Simulation summary

Crystal & Symmetry & Functional & Remark & Result \\
\hline
V$_{4}$WRu & No. 123 & r²SCAN & - & unit cell volume 81.94 Å³; number of formula units Z 1 \\
Rh3InBi2 & P-6m2 & rev-vdW-DF2 & - & cell volume V (6 atoms) 124.7 Å³; volume per atom 20.78 Å³ \\
CsMo$_{3}$As$_{3}$ & No. 176 & r²SCAN & - & volume of the unit cell (14 atoms) 374.8 Å³; volume per atom 26.77 Å³ \\
NbMo$_{3}$B$_{5}$ & No. 63 & r²SCAN & - & volume of the conventional unit cell 357.8 Å³; number of formula units Z 4 \\
PtNi$_{5}$Sn$_{2}$ & No. 139 & GGA-PBEsol & - & unit cell volume 210.3 Å³; number of formula units Z 2 \\
RuBiO$_{4}$ & No. 14 & GGA-PBEsol & - & unit cell volume (Z = 4) 295.1 Å³; volume per atom 12.30 Å³ \\
Li2PdAu & I-4m2 & r²SCAN & - & cell volume V 117.8 Å³; number of atoms in the cell 8 \\
KNbO$_{3}$ & No. 148 & SevenNet-0+D3(BJ) (machine-learned potential) & - & unit-cell volume (hexagonal axes) 461.7 Å³; number of atoms in the cell 30; volume per atom 15.39 Å³ \\
HfNb$_{2}$Al$_{4}$ & No. 139 & GGA-PBEsol & - & unit cell volume (14 atoms) 240.3 Å³; volume per atom 17.17 Å³ \\
LiNbO3-type MgTiO$_{3}$ & No. 161 & rigid-ion Morse (force field) & - & unit-cell volume (hexagonal axes) 308.6 Å³; number of formula units Z 6 \\
hexagonal CdTe & - & r²SCAN & - & volume of the conventional unit cell 141.1 Å³; number of atoms in the cell 4; volume per atom 35.28 Å³ \\
Cs$_{2}$SrMnBr$_{6}$ & No. 164 & r²SCAN & - & volume of the conventional unit cell (10 atoms) 385.6 Å³; volume per atom 38.56 Å³ \\
AgCuIn$_{2}$Bi$_{2}$ & No. 22 & HSE & doubtful: it relaxed to a cell whose proportions differ from the given one's by over 8% & unit cell volume 572.9 Å³; number of formula units Z 4 \\
AlN & - & GGA-PBEsol & - & unit cell volume 41.84 Å³; number of formula units Z 2; volume per atom 10.46 Å³ \\
TaNb5Sn2 & P-4m2 & r²SCAN & - & cell volume 149.0 Å³; number of formula units Z 1 \\
WO$_{2}$ & No. 225 & rev-vdW-DF2 & - & unit-cell volume 119.5 Å³; number of formula units Z 4; volume per atom 9.961 Å³ \\
Ac$_{2}$Lu$_{2}$Te$_{5}$S & No. 8 & HSE & - & cell volume 657.6 Å³; number of atoms in the cell 20 \\
BiPSe$_{2}$I$_{2}$ & No. 6 & rVV10 & - & unit cell volume 198.7 Å³; number of formula units Z 1; volume per atom 33.11 Å³ \\
GaAl(BO$_{3}$)$_{2}$ & No. 148 & GGA-PBE & - & conventional cell volume (hexagonal axes) 255.9 Å³; number of formula units Z 3 \\
TiVO$_{4}$ & No. 65 & PET-OMat-S (machine-learned potential) & - & cell volume (12 atoms) 126.1 Å³ \\
LaZr$_{2}$Si & No. 63 & r²SCAN & - & conventional cell volume (Z = 4) 397.6 Å³ \\
cubic inverse perovskite Ca$_{3}$GeO & - & HSE & - & unit cell volume (5 atoms) 104.9 Å³ \\
TiNb$_{2}$ & No. 164 & GGA-PBE & - & unit cell volume 53.65 Å³; number of atoms in the cell 3; volume per atom 17.88 Å³ \\
CuBiOCl2 & Cmcm & r2SCAN+D3(BJ) & - & volume of the unit cell (20 atoms) 373.4 Å³ \\
ScSI & No. 59 & MS2 & - & cell volume V 189.4 Å³; number of formula units Z 2 \\
MoIn31P32 & Cmm2 & r2SCAN+rVV10 & - & unit cell volume 3249 Å³; number of formula units Z 2; volume per atom 25.38 Å³ \\
SiC & No. 194 & GGA-PBEsol & - & unit cell volume 33.58 Å³; number of atoms in the cell 4 \\
SiBr$_{3}$ & No. 148 & PET-OMAD-S+D3(BJ) (machine-learned potential) & - & conventional cell volume (hexagonal axes) 729.2 Å³; number of atoms in the cell 24 \\
Al & - & GGA-PBEsol & - & unit cell volume (4 atoms) 64.73 Å³; volume per atom 16.18 Å³ \\
ZrRhGa & P-62m & GGA-PBEsol & - & cell volume 148.6 Å³; number of atoms in the cell 9 \\
MoSe$_{2}$ & No. 194 & HSE06+D3 & - & conventional cell volume (6 atoms) 114.3 Å³; volume per atom 19.05 Å³ \\
Ga3SbAs2 & I-4m2 & r2SCAN+D3(BJ) & - & volume of the conventional unit cell 292.8 Å³; number of atoms in the cell 12 \\